DFT results

| Compound | Symmetry | Method | Remark | net magnetization [μB per atom] |
|---|---|---|---|---|
| Cu2CrO4 | I41/amd | r2SCAN+U | - | 0.00 |
| Co1 Cu1 Pt4 Ru2 | C222 | LDA | - | 0.18 |
| MnNi9Cu2 | P4/mmm | r2SCAN | - | 0.74 |
| Cu2 Na1 O2 | Pnma | r2SCAN | - | 0.00 |
| Cl6 Cu1 Mg2 | C2/m | r2SCAN+rVV10 | - | 0.00 |
| Sc4 Zn1 | I4/mmm | r2SCAN | - | 0.55 |
| K2TaRuO6 | Fm-3m | TM | not the ground state; doubtful: the cells may be in different spin or electronic states, so their differences needn't come from the stated change | 0.21 |
| chalcopyrite ZnSnAs2 | I-42d | r2SCAN | - | 0.00 |
| F6 Fe1 Mn2 | P4_2/mnm | r2SCAN+U | - | 0.00 |
| BiCuTiO4 | Pca21 | r2SCAN+rVV10 | - | 0.00 |
| CaRu2B2O | I4/mmm | r2SCAN | - | 0.00 |
| LiVMoO4Cl | P21/m | r2SCAN+U | - | 0.00 |
| Mo1 N5 Ta2 | Cmcm | r2SCAN | the magnetic order is undecided | 0.00 |
| Ni2 Pt3 Rh1 | Cmmm | r2SCAN | - | 0.68 |
| Pt5 Rh4 | I4/mmm | r2SCAN | - | 0.54 |
| Al1 In1 Sc3 | Cmcm | r2SCAN | - | 0.03 |